DFT results

LiCl2 (space group P-1) was studied in r²SCAN+rVV10, where its average QTAIM charge of Li equals 0.91 e and its average QTAIM charge of Cl equals -0.45 e.
Within r²SCAN+rVV10, a Cr(100) [Im-3m]/CuAlO2(01-12) [R-3m] stack (remark: this method failed a lab check: work of separation) is found to have a work of separation (WoS) of 1.74 J/m2.
Cr2FeBaO8 (space group P-1) was studied in r²SCAN+U, where its mean atomic volume equals 15.1 A^3/atom.
Within r2SCAN, SnCoMg (space group P4/nmm) (remark: doubtful) is found to have a Voigt–Reuss–Hill shear modulus of 28.97 GPa, an E_Hill of 76.49 GPa, a C11 of 146.0 GPa, a C12 of 18.09 GPa, a C13 of 43.42 GPa and a C33 of 138.1 GPa.
Within PBEsol, V3Fe4Ga (space group Pmmm) is found to have a mean atomic volume of 11.4 A^3/atom.
Within SOGGA, Fe2BaC2 (space group I4/mmm) is found to have a lowest optical phonon frequency at Γ (imaginary shown as negative) of 94.52 cm⁻¹.
Within HSE06 with spin–orbit coupling, mobile electrons in Li2VO6P (space group Pna2_1) (remark: The electrons are so heavy that they may hop rather than move in bands, which the calculation assumes) is found to have a (S²σ/τ)_max at T = 300 K of 6.1 ×10¹⁰ W/(m K² s), a (S²σ/τ)_max at T = 600 K of 6.1 ×10¹⁰ W/(m K² s) and a (S²σ/τ)_max at T = 900 K of 5.5 ×10¹⁰ W/(m K² s).
Within r2SCAN, HfRh/Si(111) is found to have an interface energy of -0.15 J/m2.